First-principles data

r2SCAN run on LaPuS4Th2 [P2/m, No. 10] finished: cohesive energy of the solid = 6.02 eV atom⁻¹, density of states at the Fermi level = 0.53 per eV per atom, Sommerfeld parameter γ from the bare DOS at EF = 9.92 mJ/(mol K²), density = 8.54 g cm⁻³, formation energy with SOC = -2.136 eV atom⁻¹
PBEsol+DMFT run on Mo2ZnO4 [Fd-3m], +1.5% uniaxial strain along [110] (remark: doubtful: the k-mesh, or the interpolation on it, may be too coarse) finished: electronic specific-heat coefficient γ = 6.678 mJ/(mol K²)
PBEsol+DMFT run on C15 LaNi2 [Fd-3m] finished: electronic specific-heat coefficient γ = 3.366 mJ/(mol K²) [expt.: LaNi2 (phase not stated): Sommerfeld coefficient = 12.519 mJ/(mol K²) (low-temperature heat capacity)]
r2SCAN run on tantalum(IV) oxide (TaO2) [I4_1/a, No. 88] finished: heat capacity at constant volume (50 K) = 9.0 J/(mol K), heat capacity at constant volume (100 K) = 24.3 J/(mol K), heat capacity at constant volume (200 K) = 45.9 J/(mol K), heat capacity at constant volume (298 K) = 57.6 J/(mol K), heat capacity at constant volume (600 K) = 69.3 J/(mol K), heat capacity at constant volume (1000 K) = 72.9 J/(mol K)
r2SCAN+rVV10 run on glassy In–Se (11 at.% In and 89 at.% Se) (remark: a learned potential made the glass) finished: vibrational contribution to the entropy at 300 K = 5.35 k_B per atom, zero-point energy = 23.6 meV per atom
r2SCAN run on tetragonal palladous oxide (PdO) finished: 50 K vibrational entropy = 2.8 J/(mol K), 100 K vibrational entropy = 10.6 J/(mol K), 200 K vibrational entropy = 26.6 J/(mol K), 298 K vibrational entropy = 40.4 J/(mol K), 600 K vibrational entropy = 70.4 J/(mol K), 1000 K vibrational entropy = 94.6 J/(mol K) [expt.: standard entropy = 38.9 J/(mol K) (298.15 K)]
PBEsol+DMFT run on FeLiO6Pb2 [R3, No. 146] finished: electronic specific-heat coefficient γ = 65.94 mJ/(mol K²)
self-consistent phonons (a learned potential corrected by r2SCAN+rVV10, on DFT's structure as the potential relaxed it when warm) run on Ag2CdMg2Te4 [P-3m1, No. 164], temperature: 300 finished: SCPH lattice vibrational free energy at 300 K (r2SCAN-corrected machine-learned force field) = -60.6 meV per atom, vibrational entropy at 300 K from SCPH with an r2SCAN-corrected machine-learning potential = 403.2 J/(mol K), minimum T with no imaginary phonon modes (SCPH + r²SCAN-corrected MLIP) = 0.0 K, σ^A (300 K, SCPH, r2SCAN-corrected MLIP, no zero-point motion) = 0.38